Simulation summary

Formula; Symmetry; Case; Theory; Remark; Result
Sr2MgPt3As4; #115; -; DFT (r2SCAN); -; "reflectivity for light of wavelength 450 nm 32 %; reflectivity for light of wavelength 550 nm 35 %; reflectivity for light of wavelength 633 nm 43 %; reflectivity for light of wavelength 650 nm 47 %"
AlSiSb; #44; temperature: 300; Boltzmann equation in PET-MAD, on a structure that the potential relaxed and DFT didn't; -; "MLIP-BTE ⟨κ_lat⟩ at 300 K 43.23 W/(m K); largest principal value of the lattice thermal conductivity tensor at 300 K (machine learning interatomic potential, phonon BTE) 49.03 W/(m K); smallest principal value of the MLIP-based BTE lattice thermal conductivity tensor at 300 K 39.16 W/(m K); lattice thermal conductivity anisotropy ratio κ_max/κ_min at 300 K (BTE, machine-learned potential) 1.25; mean lattice contribution to the thermal conductivity at 300 K with all elements monoisotopic (Boltzmann equation, machine-learnt potential) 44.64 W/(m K); average fractional linewidth Γ/ω at T = 300 K from the phonon BTE with an ML potential 0.45 %"
PtRhSbO6; #163; -; DFT (r2SCAN); -; energy separation between the two highest valence bands 0.07 eV
CaGaAs; Pnma; -; DFT (r2SCAN); -; bulk modulus B0 51 GPa
SrZn2GaSi; #107; +0.8% [100] uniaxial strain; hybrid DFT (HSE06); -; softest optical mode frequency at q = 0 (negative if unstable) 85.64 cm-1
BaMgF4(010) (Cmc21) covered by HfO2(110) (Pca21); -; -; r2SCAN+rVV10; -; "work of separation per unit area 1.11 J/m²; minimum interfacial distance 2.16 Å; interface dipole barrier 0.526 eV"
CrWF6; #148; temperature: 600 K; r2SCAN+U; -; "κL along a 3.8 W/(m K); κL,b 3.8 W/(m K); lattice thermal conductivity along the c axis 5.2 W/(m K)"
CaYAgSn; #216; -; DFT (r2SCAN); metallic, and in good metals electrons carry most of the heat; "B/G 1.85; longitudinal elastic wave velocity (vl) 4.14 km s⁻¹; S-wave velocity VS 2.32 km s⁻¹; average speed of sound 2.58 km s⁻¹; Debye temperature θD 261 K; minimum phonon thermal conductivity 0.56 W/(m K)"
SrMgO2; #152; cell parameters taken from BaMgO2; hybrid DFT (HSE06); -; computed band gap 4.33 eV
(11-20)-oriented ordered Zr0.5Ti0.5C surface; #166; 9.5 Å slab; r2SCAN+rVV10; -; vacuum work function 3.45 eV
SrLaZnRuO6; #7; -; DFT (r2SCAN); -; "average on-site force constant of Sr 118 N/m; average on-site force constant of La 158 N/m; average on-site force constant of Zn 134 N/m; average on-site force constant of Ru 551 N/m; average on-site force constant of O 168 N/m"
CeZnPN; #166; -; DFT (r2SCAN); -; "electron density-of-states effective mass 4.0 m_0; effective conduction band density of states (300 K) 2e+20 per cm³; E_CB2 − E_CB1 0.14 eV; hole effective mass mp* 0.90 m_0; hole density-of-states effective mass 2.2 m_0; effective valence band density of states (300 K) 8e+19 per cm³"